Computed values

crystal; space group; system; method; result
Hf3InCN; P-3m1; -; r²SCAN; "ε_1 at 633 nm 1.6; absorptive part ε_2 of the complex permittivity for 633 nm light 20"
Ir0.25Rh0.75O2; P4_2/mnm; randomly substituted solid solution; r²SCAN; "enthalpy of mixing -14.3 meV per atom; regular solution parameter Ω -0.228 eV per shared site; total spin moment per atom 0.11 μB per atom; density 8.33 g cm⁻³; relative volume deviation from Vegard's law 0.0 %"